Calculated properties

| crystal | space group | system | functional | net moment [μB/atom] | lab value |
|---|---|---|---|---|---|
| hexagonal MnCoGe | P63/mmc, no. 194 | (10-10) plane strained biaxially by +1.6% | DFT (r2SCAN) | 1.46 | unstrained MnCoGe (Ni2In type, P63/mmc): saturation moment per atom 0.9 μB |
| C7H4FeN2O6 | Pna21, no. 33 | - | r²SCAN+rVV10 | 0.00 | - |
| Na2WTe4O12 | C2/c | - | r²SCAN+rVV10 | 0.00 | - |
| ThMnSiTe | Pmmn, no. 59 | - | r²SCAN+rVV10 | 0.00 | - |
| hexagonal YbMnO3 | P63cm, no. 185 | - | r²SCAN+U | 0.47 | - |
| YCo3P2 | Pmmn, no. 59 | - | DFT (r2SCAN) | 0.19 | - |
| ZnNi5 | R32, no. 155 | - | DFT (r2SCAN) | 0.46 | - |
| Hf10FeSb5 | I422 | - | DFT (r2SCAN) | 0.00 | - |